DFT results

r²SCAN+rVV10 predicts that orthorhombic VAgCs₂S₄ in Fddd has a vanadium electric field gradient (Vzz) of 1.75 ×10²¹ V/m², an EFG asymmetry parameter η at the V site of 0.47, a magnitude of CQ(V) of 2.20 MHz, a highest nuclear quadrupole resonance frequency of vanadium of 0.460 MHz, a sulfur electric field gradient (Vzz) of -3.87 ×10²¹ V/m² and an EFG asymmetry parameter η at the S site of 0.93.

r²SCAN gives Mg3Pd2In9 in Immm a palladium 4d density of states at the Fermi energy per eV per palladium atom of 0.19, an indium 5s density of states at the Fermi energy per eV per indium atom of 0.080 and an indium 5p density of states at the Fermi energy per eV per indium atom of 0.29.

r²SCAN gives monoclinic YPm₂Li₃S₆ in C2/m an energy separation ΔE to the next valence band of 0.13 eV.

r²SCAN gives cristobalite-like GeSe₂ in I4̄2d (remark: signs depend on the cell's orientation) a nonlinear optical coefficient d14 of 58.2 pm/V.

r²SCAN predicts that monoclinic Pu₂Ba₃LiO₉ in Cm has a c-axis hole mass mh,c of 7.5 m_0, an effective mass of holes in the b direction of 9.5 m_0 and a m*h,a of 48 m_0.

r²SCAN+rVV10 predicts that rhombohedral Ga₃AsS₃ in R3m has a modulus of rigidity of 37 GPa and an elastic modulus (E) of 93 GPa.

r²SCAN+rVV10 predicts that GaGeSe in R-3m (at 600 K) has a median velocity of phonons carrying heat along the worst-conducting direction of 1.3 km s⁻¹ and a median lifetime of heat-carrying phonons along the direction of lowest thermal conductivity of 90 ps.

SevenNet-0 (machine-learned potential) predicts that hexagonal AuInBa₂As₂ in P6̄m2 (keeping the Ba₂AgAuAs₂ lattice) has a wavenumber of the lowest-lying optical phonon at the Brillouin zone centre (negative if imaginary) of -72.73 cm-1.